Simulation summary

According to r²SCAN, GaBa5 (P4/mmm) has a magnetic moment of 0.00 μB per atom.

According to r2SCAN+rVV10, ZrNpSr2S6 (P21/c) has a magnetic moment of 0.00 μB per atom.

According to r²SCAN, MnSrO2 (Pmmn) has a magnetic moment of 0.00 μB per atom.

At the r²SCAN level, Zr5TiAu2 (P-4m2) shows a magnetic moment of 0.00 μB per atom.